Simulation summary

Task: estimate the a calculation of effective masses (r2SCAN on HSE06's structure, without spin-orbit coupling) result for Na2Ca3AuSb3 [Amm2].
Answer: mean hole effective mass m_h* 0.37 m0, conduction-band density of states effective mass 0.69 m0, electron effective mass in the lightest direction 0.17 m0, largest principal value of the conduction-band effective mass tensor 2.78 m0, vertical energy gap from the conduction band edge to the next band up 1.16 eV and hole density-of-states effective mass 0.51 m0